Simulation summary

Formula & Symmetry & Method & Unit cell volume [Å³] & Number of atoms in the cell \\
\hline
Co8NiAg & P3m1 & EAM (force field) & 117.9 & 10 \\